crystal; space group; case; method; remark; theoretical energy gap [eV]; experimental value
C40H28O2P2; P-1; -; HSE06 hybrid DFT; -; 2.99; -
Cs2NaNiF6; C2/m; -; HSE06 hybrid DFT; -; 2.86; -
Pb4MgSe4Te; R3m; -; HSE06 hybrid DFT; -; 0.73; -
Zn3HgS2Se2; R3m; -; evGW0@PBEsol; -; 1.63; -
FrHgSn; Cm; -; HSE06 hybrid DFT; -; 0.00; -
Sc2Au2Zn3; C2/m; +1.2% biaxial strain in the (100) plane; GAM; -; 0.00; -
In4NAs2Sb; R3m; uniaxial [0001] strain of -1%; optB88-vdW; -; 0.00; -
TiFeNiAl; F-43m; ε_biax = +3% in the (001) plane; HSE06 hybrid DFT; doubtful; 0.00; -
Sr6Se2TeS3; Cm; -; DD-PBE0; -; 3.11; -
LaYS2F2; P4mm; -; HSE06 hybrid DFT; -; 2.26; -
NaRe8Te8Se8Cl31; P1; -; HSE06+D3; -; 2.02; -
Cu2Al; I4_1/amd; (001) face, 11.1 Å slab; DFT (PBEsol); -; 0.00; -
Cu2HgGeTe2S2; C2; -; HSE06 hybrid DFT; -; 0.69; -
HfRh6Zn5; Cmmm; -; r2SCAN meta-GGA; -; 0.00; -
TlBi4S7; P-3m1; -; r²SCAN+rVV10; -; 0.00; -
Ba4Ge3S9Cl2; P6_3; -; PBE+D3; -; 2.50; band gap = 2.91 eV (hexagonal)
CsRb2LiO2; Pnnm; -; HSE06 hybrid DFT; -; 3.03; -
ZrPt2Se3Te3; P31m; lattice parameters set to TiPt2Se3Te3 values; rev-vdW-DF2; -; 0.00; -
BaCdOS; P6_3mc; -; DFT (PBEsol); -; 1.87; -
Hf5Ti3Ta6; Pm; lattice parameters set to Hf5Ti3Mo6 values; HSE06 hybrid DFT; -; 0.00; -
Ti3Sn7O20; Cmmm; -; G0W0 with spin-orbit coupling; -; 3.34; -
Mn3Fe2Ni2; Imm2; under 15 GPa pressure; HSE06 hybrid DFT; -; 0.00; -
MoSe4Cl; P-1; -; HSE06 hybrid DFT; -; 1.80; -
Cs2PbCdO4; I-4; -; HSE06 hybrid DFT; -; 2.33; -